{"compound": "In3WO6", "space_group": "R-3, No. 148", "system": "transition: Néel", "method": "HSE06 fit to orders", "Néel temperature in the mean-field approximation from a fit to HSE06 energies of magnetic configurations [K]": 1136, "Curie-Weiss temperature from HSE06 energy mapping [K]": -1239, "magnon velocity from HSE06 energy mapping [km/s]": 65.9}